| Crystal | Symmetry | System | Theory | Surface energy [J/m2] |
|---|---|---|---|---|
| orthorhombic Zr$_2$Pd$_2$Au (010) surface | #63 | - | r2SCAN meta-GGA | 1.53 |
| Zr3Co2Pd2Sn3 | I-4m2 | (100) surface | r2SCAN meta-GGA | 1.75 |
| TaNbN2 | Imm2 | (013) surface | r2SCAN meta-GGA | 3.06 |
| tetragonal Ag$_6$GeO$_4$(SO$_4$) | #141 | (213) slab | r2SCAN meta-GGA | 0.60 |